First-principles data

We ran r²SCAN on Li4O (space group R-3m) and found that its total magnetic moment is 0.00 μB per formula unit. We ran r2SCAN+rVV10 on RbCu2OsCl8 (space group P-1, no. 2) and found that its magnetic moment is 0.00 μB/formula unit. When melilite-type Y2Be2SiO7 is calculated with r²SCAN, the net moment is 0.00 μB/formula unit. We ran HSE on aragonite-type strontium carbonate and found that its magnetic moment is 0.00 μB per formula unit. We ran PBE+U on Ag2MnSnO4 (space group Pc, no. 7) and found that its magnetic moment is 0.00 μB per formula unit. When Mg2Ir5SiB2 (space group P4/mbm, no. 127) is calculated with GGA-PBEsol, the magnetic moment is 0.00 μB per formula unit. When FeSeS (space group P2_1/c, no. 14) is calculated with r2SCAN+rVV10, the total spin moment is 0.00 μB per formula unit. We ran r²SCAN on TcRhSi2 (space group Fm-3m, no. 225) and found that its total spin moment per formula unit is 0.00 μB. We ran r²SCAN on FeRu3 (space group Pm-3m, no. 221) and found that its total spin moment per formula unit is 0.00 μB. When Gd2SnI2 (space group P-3m1, no. 164) is calculated with r2SCAN+rVV10, the total magnetic moment is 0.00 μB/formula unit. We ran r2SCAN+U on Ti6O11 (space group P-1, no. 2) and found that its total moment μ_tot is 0.50 μB per formula unit. We ran r²SCAN on CaPtOF2 (space group Pmm2, no. 25) (remark: the magnetic order is undecided) and found that its net magnetic moment per f.u. is 0.02 Bohr magnetons.